First-principles data

With PBEsol, we obtain for Zr3P2Te [#194] a net magnetisation of 0.00 μB per formula unit.